Calculated properties

Formula; Space group; Case; Method; Remark; Result; lab value
Ba3Fe2TcO9; P-3m1; -; r²SCAN+U; -; "number of 2p electrons per oxygen atom in filled states 5.1; O 2p-band center vs. E_F (occupied states) -3.36 eV"; -
GeSiS4; I-4; Al on Si's site; r²SCAN with HSE06 band edges; further charges may be stable; "ZPL (e⁻ capture at q = 0) 2.68 eV; Franck–Condon shift for electron capture at charge 0 0.40 eV; mean phonon energy ħω for electron capture at q = 0 41 meV; lower-bound estimate of the Huang–Rhys parameter S for electron trapping in charge state 0 9.9; classical activation energy for non-radiative electron capture by a centre of charge 0 3.22 eV; emission peak energy for radiative electron capture in charge state 0 2.28 eV"; -
Bi3CuS5; C2/m; -; r2SCAN; -; "C11 45.5 GPa; C12 22.2 GPa; C13 37.9 GPa; C22 81.4 GPa; C23 27.2 GPa; C33 92.4 GPa"; -
RbNiPu2Se4; Cmcm; -; r²SCAN+rVV10; -; "nickel 3d density of states at the Fermi energy per eV per nickel atom 1.13; plutonium 6d density of states at the Fermi energy per eV per plutonium atom 0.14; plutonium 5f density of states at the Fermi energy per eV per plutonium atom 0.49; selenium 4p density of states at the Fermi energy per eV per selenium atom 0.070"; -
a-B0.66Zr0.16Al0.13Si0.05OxNy (N/(N+O) = 0.38); -; -; r²SCAN with HSE06's shift; a learned potential made the glass; "calculated Tauc-plot optical bandgap 4.069 eV; refractive index at 633 nm 1.833"; -
MgAl2Te4; I-42m; -; Boltzmann equation in r²SCAN+rVV10; -; "ratio of coherence conductivity κ_c to total lattice thermal conductivity κ_L at 300 K (BTE with the r2SCAN functional) 1.00 %; ratio of the largest to the smallest principal lattice thermal conductivity at 300 K in r2SCAN with van der Waals interactions 2.4; vdW-corrected r2SCAN phonon thermal conductivity κ_ph in the direction of poorest heat conduction at 300 K 4.03 W m⁻¹ K⁻¹; mean phonon Γ/ω (r2SCAN+vdW, 300 K) 0.6 %; average lattice thermal conductivity at 300 K from the Boltzmann transport equation with r2SCAN 7.66 W m⁻¹ K⁻¹"; -
magnesium heptaboride (010) covered by magnesium phosphide (110); -; -; r²SCAN+rVV10; -; "separation work 2.28 J/m²; minimum atom–atom distance between film and substrate 2.05 angstrom; interface dipole potential 0.0617 eV"; -
C10H9NO4; P-1; -; r²SCAN+rVV10; -; "⟨V_Bader⟩(C) 9.8 Å³; ⟨V_Bader⟩(H) 5.3 Å³; ⟨V_Bader⟩(O) 16.3 Å³; ⟨V_Bader⟩(N) 6.7 Å³"; -
ZnNiMnO(PO4)2; Pnma; -; r²SCAN+U; -; "b-axis electron effective mass 0.34 mₑ; electron effective mass along a 18 mₑ"; -
Ca3NiIn3Ge2; P-62m; -; r2SCAN; -; DOS near E_F (about ±0.2 eV) 0.261 states/eV per atom; -
Ca6Zn2In; Immm; -; r2SCAN; -; "ρ × λ (worst axis) 46.2 ×10⁻¹⁶ Ω m²; transport spin polarisation 17 %"; -
AlRhSe3; Pnma; -; r2SCAN; -; atomic volume 23.6 Å^3/atom; -
Cs2PtP2; Cmcm; -; r2SCAN; -; "cell parameter a 6.862 angstrom; cell length b 14.85 angstrom; unit-cell edge length c 6.348 angstrom; density ρ 5.370 g/cm^3; average nearest-neighbor distance ⟨d_NN⟩ 2.765 angstrom"; -
β-OsP4; P-1; -; r2SCAN; -; "C24 1.5 GPa; C25 6.3 GPa; C26 -18.4 GPa; C34 8.9 GPa; C35 -1.1 GPa; C36 23.5 GPa"; -
ZnInGaSe2STe; P1; -; HSE06; -; atomic volume 27.2 Å^3/atom; -
C5H10F6N2O4Se2; P21/c; -; SevenNet-0+D3(BJ) (machine-learned potential); -; "VRH shear modulus G 2.79 GPa; Young's modulus (Voigt–Reuss–Hill average) 7.57 GPa; Poisson's ratio from the Hill-averaged bulk and shear moduli 0.357"; -
Sc3Ni7Al2; R-3m; -; r2SCAN; -; "intensity reflection coefficient at 450 nm 52 %; intensity reflection coefficient at 550 nm 55 %; intensity reflection coefficient at 633 nm 62 %; intensity reflection coefficient at 650 nm 64 %"; -
TiTa8; I4/mmm; -; EAM (force field); -; B_0 179 GPa; -
BaCu2O3; Cmmm; -; r2SCAN; -; atomic volume 14.9 Å^3/atom; -
Sr2BiTaO6; P4mm; -; r2SCAN; -; "conduction-band density-of-states effective mass 2.7 mₑ; 300 K effective density of conduction-band states N_C 1.1e+20 cm⁻³; energy separation between the two lowest conduction bands 0.31 eV; effective mass of holes 0.45 mₑ; density of states effective mass of holes 1.8 mₑ; hole effective density of states (Nv) at 300 K 6.2e+19 cm⁻³"; -
LuMg(100) covered by rhodium(100); -; -; r²SCAN+rVV10; -; "separation work 5.06 J/m²; minimum atom–atom distance between film and substrate 2.71 angstrom; contact potential difference Φ(Rh) − Φ(LuMg) 1.96 eV"; -
La2Ni2Ga3; C2/m; -; r2SCAN; -; "average net Bader charge per La atom 1.22 e; average net Bader charge per Ni atom -0.73 e; average net Bader charge per Ga atom -0.33 e"; -
cubic SiB6; -; -; SCAN; -; calculated bandgap energy 0.09 eV; SiB6 (Pnnm): band gap = 0.5 eV (approximate)
Pd4PtCu7; P-3m1; -; r2SCAN; -; "absorption cross section per unit volume of a small sphere in water from 400 to 700 nm 20 μm²/μm³; absorption cross section per unit volume of a small sphere in water from 700 to 1350 nm 3.6 μm²/μm³"; -